Simulation summary

According to r²SCAN, tetragonal sodium orthosilicate (Na₄SiO₄) (I4₁/a) has a unit-cell volume of 598.7 Å³ and a number of formula units Z of 4.